Simulation summary

At the r²SCAN level, Mg4NiSi in Cmce shows a volume of the unit cell of 952.3 Å³ and a number of formula units Z of 8. According to r²SCAN, RbCdYBr3Cl3 in P1 has a volume of the conventional unit cell (9 atoms) of 316.6 Å³. According to r²SCAN0, Na2B8O13 in P21/c has a unit cell volume of 948.5 Å³ and a number of formula units Z of 4. At the PBEsol level, Mo4Pd3Pt in Fmm2 shows a volume of the unit cell of 471.6 Å³, a number of formula units Z of 4 and a volume per atom of 14.74 Å³. At the HISS+SOC level, Pb7Ge9 in P3m1 shows a volume of the unit cell of 473.1 Å³, a number of atoms in the cell of 16 and a volume per atom of 29.57 Å³. According to PBEsol, CSiO4 in Imm2 has a conventional cell volume (Z = 4) of 297.6 Å³. According to SevenNet-0 (machine-learned potential), Ag3Au5Al6 in Amm2 has a cell volume V of 475.6 Å³ and a number of atoms in the cell of 28. According to r²SCAN+rVV10, Mg2HgO3 in R-3m has a volume of the unit cell (hexagonal axes, Z = 3) of 209.9 Å³.